the barium gallium silicide Ba2GaSi3 (space group Fmmm, no. 69) was studied in r2SCAN, where its states at the Fermi level per eV per atom of its element (Ba 5d) equals 0.61, its states at the Fermi level per eV per atom of its element (Ga 4s) equals 0.084, its states at the Fermi level per eV per atom of its element (Ga 4p) equals 0.25 and its states at the Fermi level per eV per atom of its element (Si 3p) equals 0.22.
Within r²SCAN+rVV10, the niobium molybdenum selenide Nb4MoSe10 (space group R3m, no. 160) is found to have a states at the Fermi level per eV per atom of its element (Nb 4d) of 0.85, a states at the Fermi level per eV per atom of its element (Mo 4d) of 0.088 and a states at the Fermi level per eV per atom of its element (Se 4p) of 0.097.
NiCu3 (space group R-3m) was studied in r2SCAN, where its states at the Fermi level per eV per atom of its element (Ni 3d) equals 0.87 and its states at the Fermi level per eV per atom of its element (Cu 3d) equals 0.098.
HfPtAu (space group I4mm) was studied in r2SCAN, where its states at the Fermi level per eV per atom of its element (Hf 5d) equals 0.44, its states at the Fermi level per eV per atom of its element (Pt 5d) equals 0.13 and its states at the Fermi level per eV per atom of its element (Au 5d) equals 0.030.
Within r²SCAN+rVV10, the manganese vanadium telluride Mn2V3Te8 (space group C2/m, no. 12) is found to have a states at the Fermi level per eV per atom of its element (Mn 3d) of 0.15, a states at the Fermi level per eV per atom of its element (V 3d) of 0.97, a states at the Fermi level per eV per atom of its element (Te 5s) of 0.011 and a states at the Fermi level per eV per atom of its element (Te 5p) of 0.31.
Within r2SCAN, the zirconium chromium arsenide ZrCrAs (space group P-62m, no. 189) is found to have a states at the Fermi level per eV per atom of its element (Zr 4d) of 0.61, a states at the Fermi level per eV per atom of its element (Cr 3d) of 1.12, a states at the Fermi level per eV per atom of its element (As 4s) of 0.018 and a states at the Fermi level per eV per atom of its element (As 4p) of 0.16.
Within r2SCAN, Pr2Zn3Ge6 (space group Cmcm) is found to have a states at the Fermi level per eV per atom of its element (Pr 5d) of 0.38, a states at the Fermi level per eV per atom of its element (Zn 3d) of 0.009, a states at the Fermi level per eV per atom of its element (Ge 4s) of 0.028 and a states at the Fermi level per eV per atom of its element (Ge 4p) of 0.18.
K2SeTe2Tl2 (space group C2/m, no. 12) was studied in r²SCAN+rVV10, where its states at the Fermi level per eV per atom of its element (Tl 6s) equals 0.021, its states at the Fermi level per eV per atom of its element (Tl 6p) equals 0.006, its states at the Fermi level per eV per atom of its element (Te 5s) equals 0.001, its states at the Fermi level per eV per atom of its element (Te 5p) equals 0.067 and its states at the Fermi level per eV per atom of its element (Se 4p) equals 0.004.
Ti3Cu3Ga2 (space group Pmmm) was studied in r2SCAN, where its states at the Fermi level per eV per atom of its element (Ti 3d) equals 0.89, its states at the Fermi level per eV per atom of its element (Cu 3d) equals 0.14, its states at the Fermi level per eV per atom of its element (Ga 4s) equals 0.027 and its states at the Fermi level per eV per atom of its element (Ga 4p) equals 0.23.
the magnesium scandium sulfide MgSc6S8 (space group Fm-3m, no. 225) was studied in r2SCAN, where its states at the Fermi level per eV per atom of its element (Sc 3d) equals 0.64 and its states at the Fermi level per eV per atom of its element (S 3p) equals 0.049.
Within r2SCAN, Ca2AuIn7 (space group P-4m2) is found to have a states at the Fermi level per eV per atom of its element (Ca 3d) of 0.16, a states at the Fermi level per eV per atom of its element (Au 5d) of 0.057, a states at the Fermi level per eV per atom of its element (In 5s) of 0.047 and a states at the Fermi level per eV per atom of its element (In 5p) of 0.17.
Within r2SCAN, the Ca-Ag-Sn compound Ca5AgSn4 (space group P4/mmm, no. 123) is found to have a states at the Fermi level per eV per atom of its element (Ca 3d) of 0.25, a states at the Fermi level per eV per atom of its element (Ag 4d) of 0.018, a states at the Fermi level per eV per atom of its element (Sn 5s) of 0.054 and a states at the Fermi level per eV per atom of its element (Sn 5p) of 0.39.
La6As2Te3S (space group C2/m) was studied in r²SCAN+rVV10, where its states at the Fermi level per eV per atom of its element (La 5d) equals 0.58, its states at the Fermi level per eV per atom of its element (La 4f) equals 0.10, its states at the Fermi level per eV per atom of its element (As 4s) equals 0.002, its states at the Fermi level per eV per atom of its element (As 4p) equals 0.050, its states at the Fermi level per eV per atom of its element (Te 5s) equals 0.002 and its states at the Fermi level per eV per atom of its element (Te 5p) equals 0.061.
Within r2SCAN, the cesium magnesium scandium fluoride Cs2Mg3ScF12 (space group R-3m, no. 166) is found to have a states at the Fermi level per eV per atom of its element (Sc 3d) of 0.008 and a states at the Fermi level per eV per atom of its element (F 2p) of 0.69.
Within r2SCAN, the lanthanum tin carbide La5Sn3C (space group P63/mcm, no. 193) is found to have a states at the Fermi level per eV per atom of its element (La 5d) of 0.68, a states at the Fermi level per eV per atom of its element (La 4f) of 0.082, a states at the Fermi level per eV per atom of its element (Sn 5s) of 0.009, a states at the Fermi level per eV per atom of its element (Sn 5p) of 0.73 and a states at the Fermi level per eV per atom of its element (C 2p) of 0.37.
Within r2SCAN, BaAu2Zn2 (space group P4/nmm) is found to have a states at the Fermi level per eV per atom of its element (Ba 5d) of 0.59, a states at the Fermi level per eV per atom of its element (Au 5d) of 0.049 and a states at the Fermi level per eV per atom of its element (Zn 3d) of 0.004.
Within r2SCAN, the Co-Rh-Ir compound Co5RhIr4 (space group P-1, no. 2) is found to have a states at the Fermi level per eV per atom of its element (Co 3d) of 0.78, a states at the Fermi level per eV per atom of its element (Rh 4d) of 0.67 and a states at the Fermi level per eV per atom of its element (Ir 5d) of 0.63.
the Sc-Cu-Ag compound Sc3Cu2Ag3 (space group P-62m, no. 189) was studied in r2SCAN, where its states at the Fermi level per eV per atom of its element (Sc 3d) equals 0.88, its states at the Fermi level per eV per atom of its element (Cu 3d) equals 0.062 and its states at the Fermi level per eV per atom of its element (Ag 4d) equals 0.052.
Within r2SCAN, MgCu2-type Al2Tb is found to have a states at the Fermi level per eV per atom of its element (Tb 5d) of 1.18 and a states at the Fermi level per eV per atom of its element (Al 3p) of 0.42.
the La-Ir-Sn compound La12Ir6Sn (space group Im-3, no. 204) was studied in r2SCAN, where its states at the Fermi level per eV per atom of its element (La 5d) equals 0.51, its states at the Fermi level per eV per atom of its element (La 4f) equals 0.036, its states at the Fermi level per eV per atom of its element (Ir 5d) equals 0.20, its states at the Fermi level per eV per atom of its element (Sn 5s) equals 0.002 and its states at the Fermi level per eV per atom of its element (Sn 5p) equals 0.051.
Within r2SCAN, the scandium gold silicide ScAuSi (space group P-62m, no. 189) is found to have a states at the Fermi level per eV per atom of its element (Sc 3d) of 0.43, a states at the Fermi level per eV per atom of its element (Au 5d) of 0.046 and a states at the Fermi level per eV per atom of its element (Si 3p) of 0.12.
the Zr-Fe-Co compound Zr3FeCo8 (space group R3m, no. 160) was studied in r2SCAN, where its states at the Fermi level per eV per atom of its element (Zr 4d) equals 0.54, its states at the Fermi level per eV per atom of its element (Fe 3d) equals 0.47 and its states at the Fermi level per eV per atom of its element (Co 3d) equals 0.59.
the praseodymium nickel phosphide PrNi2P2 (space group I4/mmm, no. 139) was studied in r2SCAN, where its states at the Fermi level per eV per atom of its element (Pr 5d) equals 0.33, its states at the Fermi level per eV per atom of its element (Ni 3d) equals 0.42 and its states at the Fermi level per eV per atom of its element (P 3p) equals 0.20.
Within r2SCAN, the nickel aluminum germanide Ni6AlGe (space group P4/mmm, no. 123) is found to have a states at the Fermi level per eV per atom of its element (Ni 3d) of 0.80, a states at the Fermi level per eV per atom of its element (Al 3p) of 0.051, a states at the Fermi level per eV per atom of its element (Ge 4s) of 0.011 and a states at the Fermi level per eV per atom of its element (Ge 4p) of 0.10.
Within r2SCAN, the barium palladium copper antimonide Ba2Pd6CuSb (space group C2/m, no. 12) is found to have a states at the Fermi level per eV per atom of its element (Ba 5d) of 0.17, a states at the Fermi level per eV per atom of its element (Pd 4d) of 0.21, a states at the Fermi level per eV per atom of its element (Cu 3d) of 0.14, a states at the Fermi level per eV per atom of its element (Sb 5s) of 0.033 and a states at the Fermi level per eV per atom of its element (Sb 5p) of 0.65.
the Fe-Rh-Pt compound FeRhPt2 (space group P4/mmm, no. 123) was studied in r2SCAN, where its states at the Fermi level per eV per atom of its element (Fe 3d) equals 0.31, its states at the Fermi level per eV per atom of its element (Rh 4d) equals 0.87 and its states at the Fermi level per eV per atom of its element (Pt 5d) equals 0.55.
the Mg-Ag-Sn compound Mg6AgSn (space group P4/mmm, no. 123) was studied in r2SCAN, where its states at the Fermi level per eV per atom of its element (Ag 4d) equals 0.038, its states at the Fermi level per eV per atom of its element (Sn 5s) equals 0.028 and its states at the Fermi level per eV per atom of its element (Sn 5p) equals 0.39.
Within r²SCAN+rVV10, the silver tin selenide Ag4SnSe4 (space group Cmcm, no. 63) is found to have a states at the Fermi level per eV per atom of its element (Ag 4d) of 0.005, a states at the Fermi level per eV per atom of its element (Sn 5s) of 0.00, a states at the Fermi level per eV per atom of its element (Sn 5p) of 0.001 and a states at the Fermi level per eV per atom of its element (Se 4p) of 0.016.
the La-Ag-Au-Ga compound LaAgAu4Ga2 (space group R-3m, no. 166) was studied in r2SCAN, where its states at the Fermi level per eV per atom of its element (La 5d) equals 0.46, its states at the Fermi level per eV per atom of its element (La 4f) equals 0.077, its states at the Fermi level per eV per atom of its element (Ag 4d) equals 0.038, its states at the Fermi level per eV per atom of its element (Au 5d) equals 0.075, its states at the Fermi level per eV per atom of its element (Ga 4s) equals 0.095 and its states at the Fermi level per eV per atom of its element (Ga 4p) equals 0.45.
the yttrium nickel phosphide YNi2P2 (space group P4/nmm, no. 129) was studied in r2SCAN, where its states at the Fermi level per eV per atom of its element (Y 4d) equals 0.26, its states at the Fermi level per eV per atom of its element (Ni 3d) equals 0.37 and its states at the Fermi level per eV per atom of its element (P 3p) equals 0.19.
Within r2SCAN, the Mg-Ag compound MgAg3 (space group P63/mmc, no. 194) is found to have a states at the Fermi level per eV per atom of its element (Ag 4d) of 0.030.
Within r2SCAN, the Pd-Pt-Zn compound PdPt12Zn3 (space group P4/mmm, no. 123) is found to have a states at the Fermi level per eV per atom of its element (Pd 4d) of 0.60, a states at the Fermi level per eV per atom of its element (Pt 5d) of 0.86 and a states at the Fermi level per eV per atom of its element (Zn 3d) of 0.011.